Simulation summary

Crystal, Symmetry, System, Theory, Remark, Result, experiment
amorphous In29.6Ga10.4O60, -, -, r2SCAN+rVV10, a learned potential made the glass, mass density ρ_m 6.47 g/cc, -
orthorhombic MgAlBO4, Pnma, -, r²SCAN, -, crystallographic density D_x 3.46 g/cc; energy relative to competing phases -12 meV atom⁻¹; energy of cohesion 6.29 eV per atom, "density = 3.48 g/cm³ (sinhalite, specific gravity)"
orthorhombic Mn2Ni3Ga, Immm, -, r²SCAN, -, crystallographic density D_x 8.09 g/cc; energy of cohesion 4.21 eV per atom; D(E_F) 0.653 per eV per atom, -
Ta3Al2S6, R32, -, GGA-PBEsol, -, crystallographic density D_x 6.837 g/cc; mean NN distance 2.483 Å; unit cell dimension a 5.632 Å; lattice constant c 20.93 Å; average nearest-neighbor distance at the 9-coordinate Al site 2.858 Å, -
rhombohedral Ni3Zr8IrN8Se8, R-3m, -, r²SCAN, -, crystallographic density D_x 6.94 g/cc; energy relative to competing phases 52 meV atom⁻¹; energy of cohesion 5.87 eV per atom; D(E_F) 0.31 per eV per atom, -
scheelite-type ScVO4, -, -, r²SCAN, -, crystallographic density D_x 4.249 g/cc; mean NN distance 1.804 Å; unit cell dimension a 4.851 Å; lattice constant c 10.62 Å; average nearest-neighbor distance at the 8-coordinate Sc site 2.228 Å, "ScVO4 (I41/amd): density = 3600 kg/m³, or 3.6 g/cm³"
tetragonal Ti3Au, P4/mmm, -, r²SCAN, -, crystallographic density D_x 8.305 g/cc; mean NN distance 2.857 Å; unit cell dimension a 2.957 Å; lattice constant c 7.789 Å; average nearest-neighbor distance at the 14-coordinate Ti site 3.034 Å, -
monoclinic Mn(AsF6)2, P2_1, -, r2SCAN+U+rVV10, -, crystallographic density D_x 3.88 g/cc; energy relative to competing phases -53 meV atom⁻¹, -
CsAg, Fm-3m, -, r²SCAN, -, crystallographic density D_x 3.64 g/cc; energy relative to competing phases 168 meV atom⁻¹; energy of cohesion 1.61 eV per atom, -
orthorhombic NiO2, Pnnm, -, r²SCAN, -, crystallographic density D_x 5.89 g/cc; energy of cohesion 4.23 eV per atom, -
monoclinic Sr2NiPtO6, C2/m, -, r2SCAN+U, -, crystallographic density D_x 7.12 g/cc, -
rhombohedral CsInC2S6, R-3, -, r²SCAN, -, crystallographic density D_x 2.868 g/cc; mean NN distance 1.988 Å; unit cell dimension a 5.962 Å; lattice constant c 26.19 Å; average nearest-neighbor distance at the 6-coordinate In site 2.671 Å, -
Sc3Mg2Pd3, P4mm, -, r²SCAN, -, crystallographic density D_x 5.59 g/cc; energy relative to competing phases 39 meV atom⁻¹; energy of cohesion 4.13 eV per atom; D(E_F) 0.49 per eV per atom, -
zinc-blende AlAs, F-43m, -, r²SCAN, -, crystallographic density D_x 3.70 g/cc; energy relative to competing phases -626 meV atom⁻¹; energy of cohesion 3.86 eV per atom, "density = 3.76 g/cm³ (cubic, 300 K), cohesive energy = 774 kJ/mol, or 4.01 eV per atom (zincblende, heat of atomization at 298 K, from thermochemical data)"
monoclinic V12CuB36, P2/m, no spin, r²SCAN, -, crystallographic density D_x 4.65 g/cc; energy of cohesion 6.25 eV per atom; D(E_F) 0.18 per eV per atom, -
orthorhombic ScC, Pnma, -, r²SCAN, -, crystallographic density D_x 3.81 g/cc; energy relative to competing phases 8 meV atom⁻¹; energy of cohesion 6.41 eV per atom; D(E_F) 0.27 per eV per atom, ScC (hexagonal): density = 3.577 g/cm³ (X-ray)
PdO2, P42/mnm, -, r²SCAN, -, crystallographic density D_x 7.16 g/cc, "density = 7.44 g/cm³ (rutile, powder, pycnometric)"
ScCrF6, Fm-3m, -, r²SCAN, -, crystallographic density D_x 2.92 g/cc; energy relative to competing phases 7 meV atom⁻¹; energy of cohesion 5.26 eV per atom, -
antifluorite K2Te, -, -, r2SCAN+rVV10, -, crystallographic density D_x 2.55 g/cc; energy relative to competing phases -159 meV atom⁻¹; energy of cohesion 2.65 eV per atom, "density = 2.51 g/cm³ (fluorite, X-ray), cohesive energy = 2.52 eV per atom (heats of formation)"
MnFe3Co3Rh, P4/mbm, -, r²SCAN, -, crystallographic density D_x 8.62 g/cc; energy of cohesion 4.85 eV per atom; D(E_F) 0.202 per eV per atom, -
cubic ErZrRuIr, F-43m, -, HSE, -, crystallographic density D_x 12.68 g/cc; energy relative to competing phases 51 meV atom⁻¹, -
Ti7WN8, P-43m, -, r²SCAN, -, crystallographic density D_x 6.85 g/cc; energy of cohesion 6.65 eV per atom; D(E_F) 0.44 per eV per atom, -
KAg3SnSe4, P-43m, -, r²SCAN, -, crystallographic density D_x 4.571 g/cc; mean NN distance 2.685 Å; unit cell dimension a 6.617 Å; average nearest-neighbor distance at the 4-coordinate Sn site 2.530 Å, -
AuGaO2, P63/mmc, -, r2SCAN+rVV10, -, crystallographic density D_x 10.42 g/cc; energy relative to competing phases 3 meV atom⁻¹; energy of cohesion 4.51 eV per atom, -